We ran DFT (r2SCAN) on BiGa5Ag [P4/mmm] and found that its hull distance is 160 meV/atom, its cohesion energy is 2.61 eV/atom, its Fermi-level density of states is 0.34 per eV per atom, its Sommerfeld parameter γ from the bare DOS at EF is 5.60 mJ/(mol K²), its ρ is 7.61 g cm⁻³ and its ΔHf (incl. SOC) is 0.158 eV/atom.

We ran DFT (r2SCAN) on CuFeCaC [P4/nmm] and found that its hull distance is 204 meV/atom, its cohesion energy is 4.51 eV/atom, its Fermi-level density of states is 0.48 per eV per atom, its Sommerfeld parameter γ from the bare DOS at EF is 4.56 mJ/(mol K²) and its ρ is 4.90 g cm⁻³.

When α-Hg2MoO4 [C2/c] is calculated with r2SCAN+rVV10, the heat capacity at constant volume (50 K) is 47.6 J/(mol K), the heat capacity at constant volume (100 K) is 81.2 J/(mol K), the heat capacity at constant volume (200 K) is 119.7 J/(mol K), the heat capacity at constant volume (298 K) is 140.0 J/(mol K), the heat capacity at constant volume (600 K) is 163.1 J/(mol K) and the heat capacity at constant volume (1000 K) is 170.1 J/(mol K).

We ran PET-OMAD-S (machine-learned potential) on InP and found that its isotropically averaged linear thermal expansion coefficient (TEC) at 300 K is 3.798 ×10⁻⁶ K⁻¹, its mean Gruneisen parameter ⟨γ⟩ (300 K) is 0.493, its isobaric heat capacity Cp at T = 300 K is 45.28 J/(mol K) and its entropy S at T = 298.15 K is 64.36 J/(mol K). In the lab, InP (F-43m) shows a linear thermal expansion coefficient of 4.5 10⁻⁶/K (zincblende, 298 K), a Grüneisen parameter of 0.6 (high-temperature value, thermal expansion), a heat capacity of 45.4 J/(mol K) (298 K) and a standard entropy of 59.8 J/(mol K) (298 K).